First-principles data

* Pb₂RuZr₆ [#189]: anisotropic Eliashberg theory in PBEsol anisotropic Eliashberg T_c 6.5 K